| formula | space group | method | wavelength of the reflectance dip [nm] | reflectivity at the dip wavelength [%] |
|---|---|---|---|---|
| tetragonal Ti4Mn3Au | #123 | r2SCAN | 420 | 51 |